Gd3BiO7 (P-1) / r²SCAN / u_rms(O) along a at 298 K: 0.081 Å / √⟨u_b²⟩ of O at 298 K: 0.085 Å / r.m.s. amplitude of thermal vibration of O along the c-axis at T = 298 K: 0.087 Å
K5Cl4F (I4/mmm) / HSE06 / theoretical Eg (direct): 6.31 eV / theoretical Eg (with SOC): 6.27 eV
Sr3NiIrO6 (R-3c) / r2SCAN+U / percentage change in lattice constant a for a volume change of 1%: 0.35 / percent change in lattice parameter c per 1% change in volume: 0.30
MgTi2O5 (C2/c), holes / HSE06+SOC / thermopower S with 1e+18 carriers/cm³ at room temperature: 683 uV/K / thermopower S with 1e+19 carriers/cm³ at room temperature: 485 uV/K / thermopower S with 1e+20 carriers/cm³ at room temperature: 290 uV/K / thermopower S with 1e+21 carriers/cm³ at room temperature: 129 uV/K
a-O0.5714In0.1429Ga0.1429Zn0.1429, S_{O} center / HSE06 (remark: this method missed its lab check; a learned potential made the glass; only 2 of 6 sites gave a value) / standard deviation of the site distribution of vertical levels for the 0 to +1 transition, referenced to the valence band top: 0.02 eV
Pb6ZnS2Se5 (R3m) / r²SCAN / theoretical energy band gap: 1.0 eV
FePdP (P4/nmm) / r2SCAN+SOC / electronic density of states near the Fermi level (within about 0.2 eV): 0.571 states/eV per atom / maximum site-projected spin moment: 1.048 μ_B / largest orbital moment magnitude on any atom: 0.015 μ_B
Rb2NpO3 (Cmc21) / r²SCAN / formation energy: -2.5 eV per atom
Sb4AlNAs4 (I-4), -0.5% uniaxial strain parallel to [110] / HSE06 / cell volume per atom: 24 A^3/atom
a-HfZrOxNy (Hf:Zr = 67:33, O:N = 86:14) / r2SCAN+rVV10 (remark: a learned potential made the glass) / high-frequency relative permittivity (ε∞): 4.93 / relative permittivity εr (static): 21.5
LaScIr4 (F-43m) / r²SCAN / B0: 205 GPa
Y2PtAg (Pmc21) / r²SCAN / average Bader volume of Y: 16.4 Å³ / average Bader volume of Pt: 32.0 Å³ / average Bader volume of Ag: 27.9 Å³
Bi2SbS4 (Imma) / LDA (remark: doubtful: it relaxed to a cell whose proportions differ from the given one's by over 8%) / electronic density of states near the Fermi level (within about 0.4 eV): 0.339 states/eV per atom
GaAl7N8 (Cm), Er on Ga's site / r2SCAN with HSE06 band edges / number of unpaired electrons outside 4f shells in charge state +1: 1 / number of unpaired electrons outside 4f shells in charge state 0: 0.00
Ba3SrTa2O9 (P-3m1) / PBEsol / formation energy: -3.1 eV per atom
GeBrAt (P3m1), At_{Br}⁰ center, simulation box of 27 atoms / HSE06 / theoretical largest energy gap near the Fermi level: 2.067 eV / theoretical E_gap (HOMO-LUMO): 2.067 eV
SrCu4SbP2 (P4/mmm) / r²SCAN (remark: metallic, and in good metals electrons carry most of the heat) / Pugh's ductility index (B/G): 1.98 / speed of sound (longitudinal): 4.46 km/s / shear wave velocity: 2.45 km/s / vm: 2.73 km/s / Debye temperature θD: 312 K / minimum lattice thermal conductivity κ_min: 0.76 W/m-K
amorphous Ge26Te39Se35 / r2SCAN with HSE06's shift (remark: a learned potential made the glass) / refractive index at a wavelength of 1550 nm: 3.251
WTi7Si5Ge3 (Pm), V_{Ti}⁰ center (site 6 of 7), simulation box of 32 atoms / PBEsol / mean outward displacement of first-shell atoms from the defect site: -0.049 Å / largest atomic shift in the host crystal: 0.203 Å
VMnNiPt (Pmmm) / r2SCAN+SOC / orbital magnetic moment of platinum with spins along the a axis: 0.045 μ_B
Zn2(TeO3)F2 (Pnma) / r²SCAN / Pugh's ductility index (B/G): 2.00 / speed of sound (longitudinal): 4.88 km/s / shear wave velocity: 2.67 km/s / vm: 2.98 km/s / Debye temperature θD: 383 K / minimum lattice thermal conductivity κ_min: 1.1 W/m-K
HfZrO4 (Cmmm), Ta_{Zr} center / r2SCAN with HSE06 band edges (remark: further charges may be stable) / photoluminescence linewidth at room temperature for recombination of a valence-band hole with the defect in charge state 0: 0.73 eV
Sr3Pt3Al2 (Pnma) / r²SCAN / average Bader volume of Sr: 20.0 Å³ / average Bader volume of Pt: 38.0 Å³ / average Bader volume of Al: 10.3 Å³
Na4Ru(NO2)6·H2O (C2/c) / r2SCAN shifted to the HSE06 gap / long-wavelength limit of the optical refractive index n∞: 1.79 / ε∞: 3.19 / RI at 589 nm: 1.85 / optical anisotropy Δn in the long-wavelength limit: 0.078 / double refraction for 589 nm light: 0.085 / V-number: 15
Sc5Pb3 (P63/mcm), (0001)-oriented surface / r2SCAN+rVV10 / γ_surf: 1.2 J/m2
Y4AgBiS8 (R3m) / HSE06 / ε∞: 5.67 / n: 2.38 / double refraction: 0.062 / R (below Eg): 0.167 / electronic polarizability αe: 52.9 Å³ per formula unit
NiAl2O4 (Cm) / HSE06 / theoretical energy band gap: 4.2 eV [expt.: NiAl2O4 (spinel, Fd-3m): optical gap = 3.34 eV (ceramic, 298 K, UV-Vis absorption)]
Ta2Co2Pd (P4/mbm) / r²SCAN / logarithmic volume derivative of the magnetic moment: 6.68 / bulk modulus B: 221 GPa
Ba5Er2Al2ZrO13 (P63/mmc) / r2SCAN shifted to the HSE06 gap / ordinary-ray index of refraction at a wavelength of 589 nm: 1.88 / refractive index for 589 nm light polarised parallel to the c-axis: 1.92
TlPbPuBr6 (P-31c) / r2SCAN+U / dNN(Pu–Br): 2.89 Å / dNN(Pb–Br): 3.03 Å / dNN(Tl–Br): 3.34 Å
LaS in contact with 6H-SiC(0001) / r2SCAN with HSE06 band edges (remark: this method failed its lab check) / n-type Schottky barrier: 0.70 eV / p-type Schottky barrier: 2.21 eV
MoSi2 in contact with Si(111), with Y segregation / r2SCAN with HSE06 band edges (remark: this method failed its lab check) / n-type Schottky barrier: 0.39 eV / p-type Schottky barrier: 0.73 eV